DFT results

With r2SCAN, we obtain for full-Heusler Fe2GeTi [Fm-3m, No. 225] an enthalpy of formation of -0.3 eV/atom.
With r2SCAN, we obtain for CrNbC2 [Pmm2] an enthalpy of formation of 0.0 eV/atom.
With r2SCAN, we obtain for BiCZr2 [P6_3/mmc, No. 194] an enthalpy of formation of -0.8 eV/atom.
Calculations on Ge5Si4Sn3 [Pm, No. 6] with LDA yield an enthalpy of formation of 0.1 eV/atom.
With r²SCAN+U, we obtain for AlCrF8Na2 [Cmmm, No. 65] an enthalpy of formation of -3.3 eV/atom.
With r2SCAN, we obtain for tetragonal BaBi4O15Ti4 an enthalpy of formation of -2.5 eV/atom.
Calculations on BaAu2BiSb [P21/m] with PET-OMat-S (machine-learned potential) yield an enthalpy of formation of -0.6 eV/atom.
With r2SCAN, we obtain for FO10Rb2ScSi4 [I4/m, No. 87] an enthalpy of formation of -3.1 eV/atom.
Calculations on Au5Sb [C2/m, No. 12] with r2SCAN yield an enthalpy of formation of 0.1 eV/atom.
Calculations on monoclinic HfO2 [P21/c] with rVV10 yield an enthalpy of formation of -3.7 eV/atom. Experimentally, it has a formation enthalpy of -1145 kJ/mol (monoclinic).
With r2SCAN, we obtain for MgNi5Sc [R3m, No. 160] an enthalpy of formation of -0.3 eV/atom.
With HSE06, we obtain for As2B2InSb [Imm2, No. 44] (remark: doubtful: it includes the strain energy of another functional's geometry) an enthalpy of formation of 0.2 eV/atom.
Calculations on vacancy-ordered double perovskite I6K2Sn [Fm-3m, No. 225] with LDA (remark: doubtful: it includes the strain energy of another functional's geometry) yield an enthalpy of formation of -1.1 eV/atom.
With r2SCAN, we obtain for InSr8 [I4/mmm, No. 139] an enthalpy of formation of -0.1 eV/atom.
Calculations on La2MgAg3In4 [P-4m2] with r2SCAN yield an enthalpy of formation of -0.4 eV/atom.
Calculations on a random alloy of Sc0.25Zr0.75Al3 [Pm-3m] with r2SCAN yield an enthalpy of formation of -0.5 eV/atom.